DFT results

V2ZrN4 (space group Cmcm); PBEsol; cell volume (28 atoms) 265.8 Å³; volume per atom 9.492 Å³
Zn2Ca (space group Imma); HSE06+D3; cell volume (12 atoms) 241.7 Å³
LiBa7Ca8O32 (space group P1); PBE0; cell volume (Z = 1) 707.5 Å³
Ga4Au2AgCuO8 (space group C2/m); PBEsol; cell volume (Z = 2) 373.4 Å³